Formula  Space group  Functional  Calculated electronic band gap [eV]
monoclinic Ba2CuO6W  C2/m, #12  HSE06  3.53
PbCd5O2(OH)6F4  P1  GW (G0W0@HSE06)  3.43